With DFT-r2SCAN, we obtain for Zn4CaSr5 in P4/mmm, #123 a colour CIELAB (L*) of 82, a colour CIELAB (a*) of 3, a colour CIELAB (b*) of 2 and a colour CIELAB (C*) of 4.

Calculations on Ti4AgS8 in C2/m, #12 with DFT-r2SCAN yield a colour CIELAB (L*) of 67, a colour CIELAB (a*) of -7, a colour CIELAB (b*) of 13 and a colour CIELAB (C*) of 15.

Calculations on Ag2Au2Zn7 in C2/m with DFT-r2SCAN yield a colour CIELAB (L*) of 90, a colour CIELAB (a*) of -1, a colour CIELAB (b*) of 4 and a colour CIELAB (C*) of 4.

Calculations on Ga2Ag2Mg3 in Immm, #71 with DFT-r2SCAN yield a colour CIELAB (L*) of 90, a colour CIELAB (a*) of -1, a colour CIELAB (b*) of 0.00 and a colour CIELAB (C*) of 1.

With DFT-r2SCAN, we obtain for Hf4YN6 in Cmcm, #63 a colour CIELAB (L*) of 47, a colour CIELAB (a*) of -3, a colour CIELAB (b*) of -13 and a colour CIELAB (C*) of 13.

Calculations on Co2NiRh in Pmma with DFT-r2SCAN yield a colour CIELAB (L*) of 85, a colour CIELAB (a*) of 1, a colour CIELAB (b*) of 0.00 and a colour CIELAB (C*) of 1.

Calculations on Ga2Ni3Sc in P6/mmm, #191 with DFT-r2SCAN yield a colour CIELAB (L*) of 75, a colour CIELAB (a*) of 0.00, a colour CIELAB (b*) of 9 and a colour CIELAB (C*) of 9.

Calculations on ZnMg2 in P6222, #180 with DFT-r2SCAN yield a colour CIELAB (L*) of 94, a colour CIELAB (a*) of 0.00, a colour CIELAB (b*) of 0.00 and a colour CIELAB (C*) of 0.00.

Calculations on Ca2AuZn4Ge3 in P-4m2 with DFT-r2SCAN yield a colour CIELAB (L*) of 75, a colour CIELAB (a*) of -1, a colour CIELAB (b*) of -4 and a colour CIELAB (C*) of 5.

Calculations on InCaCs2Sb2 in Ibam, #72 with r2SCAN+rVV10 yield a colour CIELAB (L*) of 63, a colour CIELAB (a*) of 4, a colour CIELAB (b*) of -4 and a colour CIELAB (C*) of 5.

Calculations on Ga4Pd2Ba3 in P-6m2, #187 with DFT-r2SCAN yield a colour CIELAB (L*) of 75, a colour CIELAB (a*) of 2, a colour CIELAB (b*) of 12 and a colour CIELAB (C*) of 12.

With DFT-r2SCAN, we obtain for Li5Si2As4 in C2/m, #12 a colour CIELAB (L*) of 60, a colour CIELAB (a*) of -4, a colour CIELAB (b*) of -7 and a colour CIELAB (C*) of 8.

Calculations on Zn2PtSr in Cmcm, #63 with DFT-r2SCAN yield a colour CIELAB (L*) of 82, a colour CIELAB (a*) of 0.00, a colour CIELAB (b*) of 10 and a colour CIELAB (C*) of 10.

With DFT-r2SCAN, we obtain for PdIr2Zr in P4/mmm, #123 a colour CIELAB (L*) of 77, a colour CIELAB (a*) of 1, a colour CIELAB (b*) of -7 and a colour CIELAB (C*) of 7.

Calculations on AlCr8Ta2Hf in P3m1, #156 with DFT-r2SCAN yield a colour CIELAB (L*) of 82, a colour CIELAB (a*) of 0.00, a colour CIELAB (b*) of 0.00 and a colour CIELAB (C*) of 0.00.

Calculations on Al3CuNb3Si2 in P-62m, #189 with DFT-r2SCAN yield a colour CIELAB (L*) of 75, a colour CIELAB (a*) of 11, a colour CIELAB (b*) of 4 and a colour CIELAB (C*) of 12.

Calculations on NbAgS3 in Cmcm, #63 with DFT-r2SCAN yield a colour CIELAB (L*) of 69, a colour CIELAB (a*) of 0.00, a colour CIELAB (b*) of -3 and a colour CIELAB (C*) of 3.

Calculations on Au2Ru3Y8 in Cmmm, #65 with DFT-r2SCAN yield a colour CIELAB (L*) of 77, a colour CIELAB (a*) of -2, a colour CIELAB (b*) of 4 and a colour CIELAB (C*) of 4.

With DFT-r2SCAN, we obtain for SnPd5Mg6 in Immm, #71 a colour CIELAB (L*) of 86, a colour CIELAB (a*) of 0.00, a colour CIELAB (b*) of 7 and a colour CIELAB (C*) of 7.

Calculations on RhTiSrP2 in I-4m2, #119 with DFT-r2SCAN yield a colour CIELAB (L*) of 70, a colour CIELAB (a*) of -5, a colour CIELAB (b*) of 1 and a colour CIELAB (C*) of 5.

With DFT-r2SCAN, we obtain for Al6CuCa in P4/mmm, #123 a colour CIELAB (L*) of 82, a colour CIELAB (a*) of -1, a colour CIELAB (b*) of -5 and a colour CIELAB (C*) of 5.

With DFT-r2SCAN, we obtain for V4BC2 in Cmcm, #63 a colour CIELAB (L*) of 78, a colour CIELAB (a*) of 0.00, a colour CIELAB (b*) of 6 and a colour CIELAB (C*) of 6.

With DFT-r2SCAN, we obtain for In2PtPd8 in C2/m, #12 a colour CIELAB (L*) of 83, a colour CIELAB (a*) of 1, a colour CIELAB (b*) of 4 and a colour CIELAB (C*) of 4.

Calculations on LaAsSe in I4/mmm, #139 with r2SCAN+rVV10 yield a colour CIELAB (L*) of 62, a colour CIELAB (a*) of 23, a colour CIELAB (b*) of 9 and a colour CIELAB (C*) of 25.